Task: estimate the GGA-PBE result for Li2SrGe in Pmmn.
Answer: unit cell volume (Z = 2) 186.0 Å³

Q: What does r2SCAN meta-GGA give for Ta4NbGeB2 in I4/mcm?
A: The unit cell volume is 454.1 Å³ and the number of atoms in the cell is 32.

Task: estimate the GGA-PBEsol result for CsCl-type LiAg in Pm-3m.
Answer: unit cell volume 29.95 Å³ and number of atoms in the cell 2

Task: estimate the PBE+D3(BJ) result for AgGaSSe in P-6m2.
Answer: volume of the unit cell (8 atoms) 187.0 Å³

Task: estimate the DFT-LDA result for ordered Rb2Se0.5Te0.5 in R-3m.
Answer: volume of the unit cell (hexagonal axes) 779.0 Å³, number of atoms in the cell 18 and volume per atom 43.28 Å³

Q: What does MACE-MPA-0 (machine-learned potential) give for ordered Cd0.5Hg0.5S in P-4m2?
A: The unit-cell volume is 106.9 Å³, the number of atoms in the cell is 4 and the volume per atom is 26.71 Å³.

Q: What does r2SCAN meta-GGA give for W4SiB4H in Imm2?
A: The unit-cell volume (20 atoms) is 196.8 Å³.

Q: What does BLYP give for hafnium germanate in Cmmm?
A: The unit-cell volume (12 atoms) is 139.6 Å³.

Q: What does DFT-LDA give for Cd4SeTe3 in Cm?
A: The cell volume V is 512.1 Å³, the number of formula units Z is 2 and the volume per atom is 32.01 Å³.

Q: What does r2SCAN+rVV10 give for ScTeCl in Cmcm?
A: The unit cell volume is 332.2 Å³ and the number of atoms in the cell is 12.

Task: estimate the r2SCAN meta-GGA result for BaTl7Pb in I4mm.
Answer: cell volume V 585.9 Å³ and number of formula units Z 2

Q: What does rev-vdW-DF2 give for Cs2TlTaSe4 in I-42m?
A: The unit cell volume is 591.3 Å³, the number of atoms in the cell is 16 and the volume per atom is 36.96 Å³.

Q: What does r2SCAN meta-GGA give for Rb2CuAuCl2Br4 in I4/mmm?
A: The volume of the unit cell (20 atoms) is 600.9 Å³.

Q: What does GGA-PBEsol give for Rb3FeO4 in I4/mmm?
A: The volume of the unit cell (16 atoms) is 309.7 Å³.

Task: estimate the r2SCAN+rVV10 result for titanium nitride bromide in Pca21.
Answer: unit-cell volume 274.4 Å³ and number of formula units Z 4

Q: What does r2SCAN meta-GGA give for Zn4O(BO3)2 in F4132?
A: The unit-cell volume is 1144 Å³, the number of atoms in the cell is 104 and the volume per atom is 11.00 Å³.